Calculated properties

| formula | space group | method | result |
|---|---|---|---|
| rhombohedral CuAu4Al2 | #166 | r2SCAN meta-GGA | energy above hull (E_hull) 0.0 meV atom⁻¹; cohesive energy 3.83 eV per atom; N(EF) 0.23 per eV per atom; γ_bare 3.85 mJ/(mol K²); density ρ 13.06 g/cm^3; DFT+SOC formation energy -0.309 eV per atom |
| monoclinic Ba2HOAt | #12 | r2SCAN+rVV10 | molar heat capacity at constant volume at 50 K 52.0 J/(mol K); molar heat capacity at constant volume at 100 K 74.5 J/(mol K); molar heat capacity at constant volume at 200 K 93.0 J/(mol K); molar heat capacity at constant volume at 298 K 103.0 J/(mol K); molar heat capacity at constant volume at 600 K 117.0 J/(mol K); molar heat capacity at constant volume at 1000 K 121.5 J/(mol K) |